Calculated properties

Within LDA, rhombohedral KAl2NbO6 (R3, no. 146) is found to have an electron effective mass m* of 1.98 m_0.
orthorhombic Sn2GeSiO8 (Cmmm, no. 65) was studied in r2SCAN, where its electron effective mass m* equals 0.26 m_0.
Within r2SCAN+rVV10, monoclinic CsScV2S7 (C2, no. 5) is found to have an electron effective mass m* of 2.80 m_0.
tetragonal Rb2PbBr2I2 (I4/mmm, no. 139) was studied in AM05, where its electron effective mass m* equals 0.25 m_0.
RbCl2 (I4/mmm) (+3% biaxial strain in the (110) plane) was studied in r2SCAN, where its electron effective mass m* equals 1.60 m_0.
orthorhombic C5H5AgClN3O3 (P2_12_12, no. 18) was studied in r2SCAN+rVV10, where its electron effective mass m* equals 5.40 m_0.
monoclinic C3BrN (P2_1/m, no. 11) (4 GPa) was studied in rev-vdW-DF2, where its electron effective mass m* equals 0.79 m_0.
Within r2SCAN+rVV10, triclinic C8H10MnN12 (P-1, no. 2) is found to have an electron effective mass m* of 2.20 m_0.